Calculated properties

Crystal; Symmetry; Theory; μ0M [T]; Spin polarization of the density of states at the Fermi level [%]
Fe9NbSc2; R-3m; DFT-r2SCAN; 1.26; -24